DFT results

YAgGa2 [Pnma] was studied in r2SCAN meta-GGA (remark: metallic, and in good metals electrons carry most of the heat), where its bulk over shear modulus equals 1.67, its longitudinal sound speed equals 4.70 km/s, its transverse sound speed equals 2.71 km/s, its mean sound speed equals 3.01 km/s, its Debye temperature equals 336 K and its minimum lattice thermal conductivity equals 0.79 W/(m K). the Sc-Hf-Ru-Cu compound ScHfRuCu [P4mm, tetragonal] was studied in r2SCAN meta-GGA (remark: metallic, and in good metals electrons carry most of the heat), where its bulk over shear modulus equals 2.14, its longitudinal sound speed equals 4.83 km/s, its transverse sound speed equals 2.59 km/s, its mean sound speed equals 2.89 km/s, its Debye temperature equals 336 K and its minimum lattice thermal conductivity equals 0.85 W/(m K). Within r2SCAN meta-GGA, AuBe5-type ZrNi5 [F-43m] (remark: metallic, and in good metals electrons carry most of the heat) is found to have a bulk over shear modulus of 2.02, a longitudinal sound speed of 6.13 km/s, a transverse sound speed of 3.35 km/s, a mean sound speed of 3.74 km/s, a Debye temperature of 483 K and a minimum lattice thermal conductivity of 1.3 W/(m K). When it is measured, the Debye temperature is 485 K (AuBe5 type). Within r2SCAN+U, iron platinum tin oxide (FePtSnO<sub>6</sub>) [P4<sub>2</sub>nm, tetragonal] is found to have a bulk over shear modulus of 2.55, a longitudinal sound speed of 6.56 km/s, a transverse sound speed of 3.33 km/s, a mean sound speed of 3.73 km/s, a Debye temperature of 496 K and a minimum lattice thermal conductivity of 1.5 W/(m K).